Computed values

Ru2NiAl3 (P-3m1) (under 7.5 GPa) was studied in DFT (PBEsol), where its V/N equals 12.2 A^3/atom.